First-principles data

r²SCAN with HSE06 band edges gives an In-on-Ga antisite defect (InGa) in ordered In<sub>0.25</sub>Ga<sub>1.75</sub>O<sub>3</sub> (P-1, no. 2) (2i site, fractional coordinates 0.28, 0.04, 0.04, growth regime where this defect forms most readily) a formation energy with the Fermi level at midgap of 0.30 eV.
r²SCAN with HSE06 band edges predicts that Ba substituting for K (BaK) in NaCl-type KH (assuming phase equilibrium with the bulk decomposition products) (remark: further charges may be stable) has a formation energy with the Fermi level at midgap of -0.21 eV.
r²SCAN with HSE06 band edges predicts that interstitial Y in Y3BiO7 (P-1) (in equilibrium with the phases into which the crystal would decompose) (remark: further charges may be stable) has a formation energy with the Fermi level at midgap of 4.52 eV.
r²SCAN with HSE06 band edges predicts that W substituting for Ta (WTa) in sulvanite-type Cu<sub>3</sub>TaS<sub>4</sub> (P-43m, no. 215) (defect formation energy minimized over growth conditions) has a formation energy with the Fermi level at midgap of 0.59 eV.
r²SCAN with HSE06 band edges predicts that an As-on-Al antisite defect (AsAl) in wurtzite AlAs (defect formation energy minimized over growth conditions) (remark: further charges may be stable) has a formation energy with the Fermi level at midgap of 1.44 eV.
r²SCAN+rVV10 with HSE06 band edges gives a Hg-on-Mg antisite defect (HgMg) in ordered Mg<sub>0.75</sub>Hg<sub>0.25</sub>Se (P-43m, no. 215) (defect formation energy minimized over growth conditions) (remark: further charges may be stable) a formation energy with the Fermi level at midgap of 0.07 eV.
r²SCAN with HSE06 band edges predicts that Al substituting for Be (AlBe) in wurtzite BeTe (P6<sub>3</sub>mc, no. 186) (defect formation energy minimized over growth conditions) (remark: further charges may be stable) has a formation energy with the Fermi level at midgap of 0.91 eV.
r²SCAN with HSE06 band edges gives Pr substituting for Mg (PrMg) in ordered MgSn<sub>0.5</sub>Si<sub>0.5</sub>P<sub>2</sub> (I-4, no. 82) (2c site (0, 0.5, 0.25), most favorable growth conditions for this defect) a formation energy with the Fermi level at midgap of 1.66 eV.